DFT results

crystal, space group, method, CIE L*, a* (CIELAB colour), b* coordinate in CIELAB colour space, CIELAB chroma C*
IrCr5, Cmmm, r2SCAN meta-GGA, 77, 2, 1, 3
Pd5La, P6/mmm, r2SCAN meta-GGA, 81, -2, 2, 3
GaY4TeSe2, P2/m, r2SCAN+rVV10, 64, 2, 7, 7
CuFeP6, C2/m, r2SCAN meta-GGA, 73, 1, -1, 2